First-principles data

At the PBEsol level, MoPtAl2 (#123) (remark: without LO-TO splitting) shows a highest optical phonon frequency at Γ of 364 cm⁻¹. According to r2SCAN, CuAgAu2 (#139) has a copper electric field gradient (Vzz) of -0.78 ×10²¹ V/m², an electric field gradient asymmetry η at the copper nucleus of 0.00, a Cu quadrupolar coupling magnitude of 4.12 MHz, a Cu NQR frequency ν_NQR (highest line) of 2.06 MHz, a silver electric field gradient (Vzz) of -3.11 ×10²¹ V/m² and an electric field gradient asymmetry η at the silver nucleus of 0.00. At the r²SCAN+rVV10 level, thulium oxyiodide (#129) shows a stiffness coefficient c11 of 153 GPa, a stiffness coefficient c12 of 30.8 GPa, a stiffness coefficient c13 of 12.6 GPa, a stiffness coefficient c33 of 34.4 GPa, a stiffness coefficient c44 of 12.7 GPa and a stiffness coefficient c66 of 50.1 GPa. According to r2SCAN, CsSrSb (P4/nmm) has an E_form of -1.01 eV/atom. At the r2SCAN level, K2PdO2 (#71) shows a net magnetization of 0.00 Bohr magnetons per atom. According to r2SCAN, Sr2BiTaO6 (Amm2) has a density of 4.732 g cm⁻³, an average nearest-neighbor distance of 2.034 Å, an a of 7.748 Å, a length of lattice vector b of 6.144 Å, a unit-cell parameter c of 9.746 Å and a ⟨d⟩ from the Sr site to its 11 NNs of 3.239 Å. At the r²SCAN+rVV10 level, La5PdTe2 (Pbam) shows an electronic density of states N(EF) with SO coupling of 1.20 per eV per atom. At the HSE06 level, Ga24B8N31F (#1) shows an atomic volume of 10.6 Å3/atom.